DFT results

With r²SCAN+rVV10, we obtain for MgCdI4 (R-3m) an E(VB) − E(VB−1) of 0.00 eV.